Sc2RuPd (space group P4/mmm)
functional: GGA-PBEsol
conventional cell volume: 66.19 Å³
number of atoms in the cell: 4

monoclinic Sc2TaNbO8 (space group #5)
functional: r²SCAN
conventional cell volume: 263.6 Å³
number of atoms in the cell: 24

AgHS (space group Aem2)
functional: r²SCAN+D3(BJ)
conventional cell volume: 217.0 Å³
number of formula units Z: 4

CoPdSn4 (space group P4/mmm)
functional: GGA-PBEsol
conventional cell volume: 123.6 Å³
number of atoms in the cell: 6

tetragonal In8Sn (space group #139)
functional: r²SCAN
conventional cell volume (18 atoms): 477.2 Å³

Mg3Ni2O4(O2) (space group C2/m)
functional: r²SCAN
conventional cell volume: 206.4 Å³
number of atoms in the cell: 22

Ruddlesden-Popper Rb3Cd2Cl7
functional: r²SCAN+D4
conventional cell volume (24 atoms): 714.0 Å³
volume per atom: 29.75 Å³

GaAl2BN4 (space group P3m1)
functional: GGA-PBEsol
conventional cell volume (8 atoms): 76.81 Å³
volume per atom: 9.601 Å³